monoclinic MgNb$_{2}$O$_{6}$ [P2$_{1}$/c]
functional: DFT-HSE06
unit cell volume (18 atoms): 205.9 Å³

rhombohedral PbZnS$_{2}$ [R3m]
functional: PET-OMat-S (machine-learned potential)
unit-cell volume (hexagonal axes): 324.9 Å³
number of atoms in the cell: 12

Ca5LaIn6 [Cmmm]
functional: DFT-r2SCAN
unit-cell volume (24 atoms): 690.7 Å³

tetragonal HfZr$_{2}$N$_{3}$ [I4/mmm]
functional: DFT-PBE
unit cell volume (12 atoms): 143.4 Å³

hexagonal Er$_{2}$Co$_{12}$P$_{7}$ [P-6]
functional: DFT-r2SCAN
unit cell volume (21 atoms): 245.3 Å³

rhombohedral SnSi$_{4}$C$_{5}$ [R3m]
functional: LAK
volume of the conventional unit cell (hexagonal axes): 347.2 Å³
number of atoms in the cell: 30

stannite-type Cu$_{2}$ZnSnSe$_{4}$
functional: r2SCAN+rVV10
unit cell volume: 364.3 Å³
number of formula units Z: 2

orthorhombic AuAg [Pmmn]
functional: DFT-PBEsol
volume of the conventional unit cell: 67.19 Å³
number of atoms in the cell: 4

monoclinic MgZnGa [C2/m]
functional: DFT-r2SCAN
unit cell volume: 209.5 Å³
number of atoms in the cell: 12
volume per atom: 17.46 Å³

spinel Ni$_{2}$GeO$_{4}$
functional: r2SCAN+U
unit cell volume: 559.4 Å³
number of atoms in the cell: 56

tetragonal Mg$_{3}$Rh$_{2}$Cu$_{2}$CdSb$_{4}$ [P-4m2]
functional: r2SCAN+rVV10
unit cell volume: 237.5 Å³
number of formula units Z: 1

hexagonal Li$_{8}$TiO$_{6}$ [P6$_{3}$cm]
functional: MACE-MPA-0+D3(BJ) (machine-learned potential)
unit cell volume: 283.9 Å³
number of formula units Z: 2

K2Li4Lu4O9 [C2/m]
functional: DFT-HSE06
volume of the conventional unit cell: 487.9 Å³
number of formula units Z: 2
volume per atom: 12.84 Å³

2H-GaCuO2 [P63/mmc]
functional: DFT-PBEsol
cell volume (Z = 2): 87.17 Å³
volume per atom: 10.90 Å³

PbSnTe2 [R-3m]
functional: r2SCAN+rVV10
unit cell volume (hexagonal axes, Z = 3): 395.9 Å³

tetragonal W$_{4}$MnSi$_{2}$ [I4/mcm]
functional: DFT-r2SCAN
unit cell volume: 787.4 Å³
number of atoms in the cell: 56

orthorhombic Zr$_{2}$AuAl [Pmmm]
functional: DFT-r2SCAN
volume of the conventional unit cell: 77.24 Å³
number of formula units Z: 1

orthorhombic CuZrSbO$_{5}$ [Cmc2$_{1}$]
functional: r2SCAN+rVV10
volume of the unit cell: 427.2 Å³
number of atoms in the cell: 32

UAuGa [P63/mmc]
functional: DFT-r2SCAN
unit cell volume (6 atoms): 118.6 Å³

double perovskite Sc$_{2}$MnNiO$_{6}$
functional: DFT-HSE06
remark: not the ground state
volume of the conventional unit cell: 195.8 Å³
number of formula units Z: 2

Mn3Pt2PdNi2 [Pmmm]
functional: SevenNet-0 (machine-learned potential)
volume of the unit cell (Z = 1): 109.0 Å³

orthorhombic FeBr$_{2}$ [Pnnm]
functional: r2SCAN+U+rVV10
conventional cell volume: 149.4 Å³
number of atoms in the cell: 6

tetragonal MgCu$_{2}$SnSe$_{4}$ [P-42m]
functional: DFT-r2SCAN
conventional cell volume (Z = 1): 191.9 Å³
volume per atom: 23.99 Å³

wurtzite BAs [P63mc]
functional: GFN1-xTB (tight binding)
conventional cell volume (Z = 2): 52.27 Å³

monoclinic Fe$_{4}$SiP$_{3}$ [Pm]
functional: DFT-r2SCAN
unit cell volume: 91.28 Å³
number of atoms in the cell: 8

triclinic Hf$_{3}$ZrO$_{8}$ [P-1]
functional: r2SCAN+rVV10
volume of the unit cell: 275.5 Å³
number of atoms in the cell: 24
volume per atom: 11.48 Å³

a-type KCuF$_{3}$
functional: DFT-PBE
unit cell volume (Z = 4): 284.4 Å³

monoclinic Bi$_{14}$Mo$_{5}$O$_{36}$ [C2]
functional: DFT-r2SCAN
unit cell volume: 1669 Å³
number of atoms in the cell: 110

monoclinic Li$_{2}$SrThSe$_{4}$ [P2/m]
functional: r2SCAN+rVV10
cell volume V: 203.1 Å³
number of atoms in the cell: 8
volume per atom: 25.39 Å³

rock-salt TiC [Fm-3m]
functional: SCAN
cell volume V: 80.82 Å³
number of atoms in the cell: 8

tetragonal BaZnGa$_{3}$ [I-4m2]
functional: r2SCAN-L
volume of the conventional unit cell (Z = 2): 221.2 Å³

orthorhombic BaPt$_{5}$Si$_{2}$ [Immm]
functional: DFT-r2SCAN
unit cell volume (Z = 2): 284.2 Å³